MACE-MPA-0 (machine-learned potential) gives As1 Te2 Y3 (P-3m1) a cell volume V (6 atoms) of 166.5 Å³ and a volume per atom of 27.75 Å³.

vdW-DF-C09 predicts that As1 Ga2 In2 Sb3 (R3m) has a volume of the unit cell (hexagonal axes) of 741.1 Å³ and a number of atoms in the cell of 24.

DFT-PBE predicts that Mg2 N4 Si1 Sn1 (Pm) has a cell volume (8 atoms) of 101.5 Å³.

AM05 gives stibnite-type bismuth sulphide a volume of the conventional unit cell of 500.6 Å³, a number of formula units Z of 4 and a volume per atom of 25.03 Å³.

DFT (r2SCAN) gives Ta2NbWC4 (R3m) a unit cell volume (hexagonal axes, Z = 3) of 262.8 Å³ and a volume per atom of 10.95 Å³.

PET-OMAD-S (machine-learned potential) predicts that Mo1 Si2 Zr3 (Cmmm) has a volume of the conventional unit cell (12 atoms) of 210.5 Å³.

PBE+D3(BJ) predicts that As1 In2 Sb1 (P-4m2) has a volume of the conventional unit cell of 128.3 Å³ and a number of formula units Z of 1.

MACE-MPA-0 (machine-learned potential) predicts that KSc2TaO6 (P4mm) has a unit-cell volume of 133.1 Å³ and a number of atoms in the cell of 10.